DFT results

a RbErS$_{2}$(0001) (R$\bar{3}$m)/GaAs(111)A (F$\bar{4}$3m) junction, fit 2 was studied in r2SCAN+rVV10 with HSE06 band edges (remark: 4f levels left out), where its VBO (RbErS$_{2}$ − GaAs) equals 0.884 eV and its CBO (RbErS$_{2}$ − GaAs) equals 2.74 eV.